First-principles data

Li4Se4Ti (I-42m) was studied in r2SCAN, where its energy above the convex hull equals 20 meV per atom, its cohesion energy equals 3.71 eV/atom and its density equals 3.07 g/cm^3. BiF6HgTl (P-31c) was studied in r2SCAN, where its energy above the convex hull equals 94 meV per atom, its cohesion energy equals 3.17 eV/atom, its density equals 6.60 g/cm^3 and its heat of formation with spin-orbit effects included equals -1.950 eV/atom.